- Mo-Pd-Sn compound MoPd6Sn in No. 123: r2SCAN average atomic basin volume of molybdenum from Bader analysis 13.8 Å3, average atomic basin volume of palladium from Bader analysis 15.8 Å3, average atomic basin volume of tin from Bader analysis 15.8 Å3
- Au6Sn2Sb (gold tin antimonide) in No. 12: r2SCAN average atomic basin volume of gold from Bader analysis 21.3 Å3, average atomic basin volume of tin from Bader analysis 18.8 Å3, average atomic basin volume of antimony from Bader analysis 19.8 Å3
- CeUSbN2 in No. 107: r2SCAN average atomic basin volume of cerium from Bader analysis 18.4 Å3, average atomic basin volume of uranium from Bader analysis 18.6 Å3, average atomic basin volume of antimony from Bader analysis 35.6 Å3, average atomic basin volume of nitrogen from Bader analysis 12.2 Å3
- PdF2 (palladium fluoride) in No. 14: r2SCAN+rVV10 average atomic basin volume of palladium from Bader analysis 16.2 Å3, average atomic basin volume of fluorine from Bader analysis 12.0 Å3
- Sr-Hg-In compound SrHg2In2 in No. 139: r2SCAN average atomic basin volume of strontium from Bader analysis 21.7 Å3, average atomic basin volume of mercury from Bader analysis 31.3 Å3, average atomic basin volume of indium from Bader analysis 26.0 Å3
- HfPtZn11 in C2/m: r2SCAN average atomic basin volume of hafnium from Bader analysis 16.5 Å3, average atomic basin volume of platinum from Bader analysis 20.4 Å3, average atomic basin volume of zinc from Bader analysis 14.0 Å3
- Re-Ir-Pd compound Re6IrPd in No. 187: r2SCAN average atomic basin volume of rhenium from Bader analysis 14.2 Å3, average atomic basin volume of iridium from Bader analysis 16.5 Å3, average atomic basin volume of palladium from Bader analysis 14.5 Å3
- Pd-Pt-Cu compound Pd2Pt2Cu in No. 166: r2SCAN average atomic basin volume of palladium from Bader analysis 14.8 Å3, average atomic basin volume of platinum from Bader analysis 16.4 Å3, average atomic basin volume of copper from Bader analysis 10.8 Å3
- YAg2BiSe4 (yttrium silver bismuth selenide) in No. 10: r2SCAN average atomic basin volume of silver from Bader analysis 20.0 Å3, average atomic basin volume of yttrium from Bader analysis 15.4 Å3, average atomic basin volume of bismuth from Bader analysis 23.3 Å3, average atomic basin volume of selenium from Bader analysis 29.4 Å3
- AgAl(SeO3)2 in No. 33: r2SCAN average atomic basin volume of silver from Bader analysis 18.2 Å3, average atomic basin volume of aluminum from Bader analysis 3.2 Å3, average atomic basin volume of selenium from Bader analysis 13.5 Å3, average atomic basin volume of oxygen from Bader analysis 14.1 Å3
- Ni2In-type CaF2 in P63/mmc: r2SCAN average atomic basin volume of calcium from Bader analysis 11.4 Å3, average atomic basin volume of fluorine from Bader analysis 12.3 Å3
- Ba-In-Bi compound Ba4In6Bi7 in No. 229: r2SCAN+rVV10 average atomic basin volume of barium from Bader analysis 29.4 Å3, average atomic basin volume of indium from Bader analysis 31.9 Å3, average atomic basin volume of bismuth from Bader analysis 36.9 Å3
- Ba-Au-Sn compound Ba2Au2Sn3 in No. 63: r2SCAN average atomic basin volume of barium from Bader analysis 27.8 Å3, average atomic basin volume of gold from Bader analysis 28.2 Å3, average atomic basin volume of tin from Bader analysis 31.9 Å3
- Bi2ZnSnO6 (bismuth zinc tin oxide) in No. 14: r2SCAN average atomic basin volume of bismuth from Bader analysis 16.9 Å3, average atomic basin volume of zinc from Bader analysis 8.9 Å3, average atomic basin volume of tin from Bader analysis 9.8 Å3, average atomic basin volume of oxygen from Bader analysis 12.7 Å3
- ErSi2 in I41/amd: r2SCAN average atomic basin volume of erbium from Bader analysis 15.8 Å3, average atomic basin volume of silicon from Bader analysis 20.1 Å3
- C16H16O4S in No. 2: r2SCAN+rVV10 average atomic basin volume of carbon from Bader analysis 9.2 Å3, average atomic basin volume of hydrogen from Bader analysis 6.4 Å3, average atomic basin volume of oxygen from Bader analysis 14.8 Å3, average atomic basin volume of sulfur from Bader analysis 27.2 Å3